First-principles data

Ti$_{11}$O$_{14}$ (space group P$\bar{1}$) by r²SCAN+U => conduction-band effective mass along the [1$\bar{1}$0] axis 0.35 mₑ, electron effective mass m$_{e}$* at 4° to [110] 33 mₑ
AgNH$_{3}$I (space group P2$_{1}$/m) by r²SCAN+rVV10 => effective mass of electrons at an angle of 24° to the crystallographic a axis 0.23 mₑ, electron effective mass m$_{e}$* at 4° to [101] 0.31 mₑ, conduction-band effective mass along b 0.54 mₑ